1. chalcopyrite InCuSe₂ [I4̄2d]: DFT (PBEsol) unit-cell volume (Z = 4) 386.1 Å³, volume per atom 24.13 Å³
2. monoclinic Ga₂MgBr₄ [C2/m]: r2SCAN+rVV10 unit-cell volume 390.0 Å³, number of atoms in the cell 14
3. NbZr2SiO8 [P-4m2]: DFT (PBE) unit-cell volume 131.1 Å³, number of formula units Z 1
4. orthorhombic In₅Ho₃ [Cmcm]: DFT (r2SCAN) unit-cell volume (Z = 4) 809.0 Å³, volume per atom 25.28 Å³